Simulation summary

We ran r2SCAN on barium strontium oxide (BaSr2O3) in Immm, No. 71 and found that its number of 5p electrons per barium atom in filled states is 5.9, its normalized first moment of the occupied Ba 5p projected density of states about the VBM is -10.83 eV, its number of 2p electrons per oxygen atom in filled states is 5.4 and its normalized first moment of the occupied O 2p projected density of states about the VBM is -1.06 eV. We ran G0W0@r2SCAN, plus r2SCAN's shift by spin-orbit coupling on AsI3 in R-3 (on the r2SCAN+rVV10 structure) and found that its calculated band gap Eg is 2.77 eV. In the lab, AsI3 (R-3) shows a band gap of 2.31 eV (90 K, indirect, optical absorption). We ran HSE06 on Ba4P2FBr in P2/m, No. 10 and found that its calculated lowest direct bandgap is 1.689 eV. When NiTi4(PO4)6 in R-3, No. 148 is calculated with r2SCAN+U, the elastic shear modulus is 60.1 GPa, the tensile modulus is 154 GPa, the negative ratio of transverse to axial strain is 0.28, the density ρ is 3.13 g/cm3, the modulus of hydrostatic compression is 114 GPa and the universal elastic anisotropy (AU) is 0.32. We ran HSE06 on CaZn3Se3Te in R3m and found that its calculated band gap Eg is 1.63 eV. We ran r2SCAN on indium tantalum sulfide (InTa5S8) in C2/m, No. 12 and found that its DOS at EF is 0.43 per eV per atom. We ran r2SCAN with HSE06 band edges on F on O's site in clinopyroxene MgGeO3 in C2/c (site 8f at 0.12 0.26 0.12) and found that its ZPL energy for hole capture by the 0 charge state is 3.73 eV, its lattice relaxation energy for hole capture by the 0 charge state is 1.89 eV, its average phonon energy ⟨ħω⟩ for hole trapping at a defect of charge 0 is 59 meV, its lower-bound Huang-Rhys factor for capture of a hole by the defect with charge 0 is 32.1, its classical NMP hole-capture barrier (initial charge state 0) is 0.45 eV and its Eem (radiative h⁺ capture, initial charge 0) is 1.84 eV. When Sb2Se in P-3m1 is calculated with r2SCAN+D4, the elastic shear modulus is 21 GPa and the tensile modulus is 52 GPa. When strontium copper ruthenium oxide (Sr6CuRu2O12) in C2/m, No. 12 (at 300 K) is calculated with r2SCAN, the median phonon MFP for thermal transport is 15 nm, the median group velocity vg of the heat carriers is 2.9 km/s and the median τ of heat-carrying phonons is 4.7 ps. We ran r2SCAN+rVV10 with HSE06 band edges on a phosphorus vacancy in strontium zinc bismuth phosphide (Sr2ZnBiP) in P2_1/m, No. 11 (in the growth that favours it most) (remark: further charges may be stable) and found that its formation energy for EF in the middle of the band gap is 1.31 eV. We ran r2SCAN on the La-Y-Mg compound La4Y3Mg in P4/mmm, No. 123 and found that its unscreened intraband plasma energy is 2.74 eV, its minimum Drude plasma frequency over polarization directions is 1.28 eV, its lowest-energy plasmon is 10.42 eV, its localised surface plasmon Q factor (−ε1/ε2) for 633 nm light is 0.30, its solar energy absorption of an opaque layer is 39 % and its daylight transmission at 10 nm thickness is 24 %. We ran r2SCAN on Sr2CaPd4In3 in P-4m2 and found that its reflectance at a wavelength of 450 nm is 41 %, its reflectance at a wavelength of 550 nm is 59 %, its reflectance at a wavelength of 633 nm is 65 % and its reflectance at a wavelength of 650 nm is 65 %. We ran r2SCAN+rVV10 on barium tin antimonide (Ba4SnSb4) in P4_2/nmc, No. 137 and found that its electric field gradient (EFG) Vzz at antimony nuclei is 37.0 ×10²¹ V/m², its electric field gradient asymmetry η at the antimony nucleus is 0.24, its absolute value of the nuclear quadrupole coupling constant of antimony is 486 MHz and its highest Sb NQR frequency is 144 MHz. When the interface between Rh (001) and β-gallia-type Ga2O3 (100) is calculated with r2SCAN+rVV10 with HSE06 band edges, the n-type Schottky barrier height is 0.65 eV. When Nb2O3 (diniobium trioxide) in R-3, No. 148 is calculated with r2SCAN, the arithmetic mean of the phonon frequencies is 359 cm^-1, the Debye temperature from the mean lattice vibrational frequency is 689 K, the width of the largest phonon bandgap is 34 cm^-1, the ZPVE is 66.8 meV per atom and the constant-volume specific heat capacity at 298 K is 0.411 kJ/(kg K). When Ac2ZnCoO6 in R-3 is calculated with r2SCAN+U, the number of 3d electrons per zinc atom in filled states is 9.9, the normalized first moment of the occupied Zn 3d projected density of states about the VBM is -4.91 eV, the number of 3d electrons per cobalt atom in filled states is 6.9, the normalized first moment of the occupied Co 3d projected density of states about the VBM is -3.39 eV, the number of 6d electrons per actinium atom in filled states is 1.1 and the normalized first moment of the occupied Ac 6d projected density of states about the VBM is -2.60 eV.